Calculated properties

PBEsol, quasi-harmonic to first order, at constant pressure, with the electrons' part, if any predicts that orthorhombic Dy-Hg-Sn compound Dy3Hg3Sn2 in Cmcm, No. 63 has a constant-pressure heat capacity at 300 K calculated with PBEsol of 205.6 J/(mol K).
PBEsol, quasi-harmonic to first order, at constant pressure, with the electrons' part, if any gives orthorhombic NiSi2P3 in Imm2, No. 44 a constant-pressure heat capacity at 300 K calculated with PBEsol of 124.2 J/(mol K).
PBEsol, quasi-harmonic to first order, at constant pressure, with the electrons' part, if any gives rock salt lanthanum arsenide (LaAs) a constant-pressure heat capacity at 300 K calculated with PBEsol of 49.2 J/(mol K).
PBEsol, quasi-harmonic to first order, at constant pressure, with the electrons' part, if any gives tetragonal Tl-Pb-Bi compound Tl3PbBi in I4mm, No. 107 a constant-pressure heat capacity at 300 K calculated with PBEsol of 132.5 J/(mol K).
PBEsol, quasi-harmonic to first order, at constant pressure predicts that cubic Nb-W compound NbW3 in Fm-3m, No. 225 has a constant-pressure heat capacity at 300 K calculated with PBEsol of 95.6 J/(mol K).
PBEsol, quasi-harmonic to first order, at constant pressure gives hexagonal BaBe3O4 (barium beryllium oxide) in P-62c, No. 190 a constant-pressure heat capacity at 300 K calculated with PBEsol of 128.8 J/(mol K).
PBEsol, quasi-harmonic to first order, at constant pressure, with the electrons' part, if any predicts that Sc4Ru7Ge6 in Im-3m has a constant-pressure heat capacity at 300 K calculated with PBEsol of 413 J/(mol K).
PBEsol, quasi-harmonic to first order, at constant pressure predicts that rhombohedral PmErIn2Te4 (promethium erbium indium telluride) in R-3m, No. 166 has a constant-pressure heat capacity at 300 K calculated with PBEsol of 202.4 J/(mol K).
PBEsol, quasi-harmonic to first order, at constant pressure predicts that hexagonal GdScBe2Si2 (gadolinium scandium beryllium silicide) in P-6m2, No. 187 has a constant-pressure heat capacity at 300 K calculated with PBEsol of 125.4 J/(mol K).
PBEsol, quasi-harmonic to first order, at constant pressure, with the electrons' part, if any predicts that trigonal MoAlSi (molybdenum aluminum silicide) in P3212, No. 153 has a constant-pressure heat capacity at 300 K calculated with PBEsol of 66.3 J/(mol K).
PBEsol, quasi-harmonic to first order, at constant pressure gives monoclinic DyWN2 (dysprosium tungsten nitride) in C2/m, No. 12 a constant-pressure heat capacity at 300 K calculated with PBEsol of 78.0 J/(mol K).
PBEsol, quasi-harmonic to first order, at constant pressure, with the electrons' part, if any predicts that Ca4Pd7Ge6 in Im-3m has a constant-pressure heat capacity at 300 K calculated with PBEsol of 422 J/(mol K).